When Al2C3N6 in R-3c, #167 is calculated with r2SCAN, the ε∞ is 3.57, the ionic part of the relative permittivity is 5.03, the refractive index is 1.89, the refractive index anisotropy (Δn) is 0.556, the R (below Eg) is 0.095 and the αel is 12.9 Å³ per formula unit.
When Tl2CO3 in C2/m, #12 is calculated with HSE06, the ε∞ is 4.30, the refractive index is 2.07, the refractive index anisotropy (Δn) is 0.217, the R (below Eg) is 0.122 and the αel is 12.8 Å³ per formula unit.
We ran HSE06 on Pb2TiO4 in Pnma and found that its ε∞ is 4.46, its minimum optical phonon frequency at q = 0 is -95 cm^-1 and its max. Gamma-point phonon frequency (incl. LO/TO splitting) is 772 cm^-1.
We ran HSE06 on SrNb6O16 in Amm2 and found that its ε∞ is 5.23, its refractive index is 2.29, its refractive index anisotropy (Δn) is 0.331, its R (below Eg) is 0.153 and its αel is 41.5 Å³ per formula unit.
We ran r2SCAN on Ca10P6O24Se in P-3, #147 and found that its ε∞ is 2.98, its ionic part of the relative permittivity is 10.6, its refractive index is 1.73, its refractive index anisotropy (Δn) is 0.006, its R (below Eg) is 0.071 and its αel is 50.6 Å³ per formula unit.
When FeK2P2S6 in P2_1/c, #14 is calculated with HSE06, the ε∞ is 4.00, the refractive index is 2.00, the refractive index anisotropy (Δn) is 0.333, the R (below Eg) is 0.111 and the αel is 32.3 Å³ per formula unit.
When bismuth tungsten oxide (Bi2WO6) in C2/m, #12 is calculated with HSE06, the ε∞ is 5.72, the refractive index is 2.39, the refractive index anisotropy (Δn) is 0.148, the R (below Eg) is 0.168 and the αel is 18.2 Å³ per formula unit.
When Ta2O11Se2 in R-3m, #166 is calculated with r2SCAN and r2SCAN+rVV10 (remark: has imaginary modes), the ε∞ is 3.82, the refractive index is 1.95, the refractive index anisotropy (Δn) is 0.145, the R (below Eg) is 0.104, the αel is 24.6 Å³ per formula unit and the highest polar LO phonon frequency is 1085 cm^-1.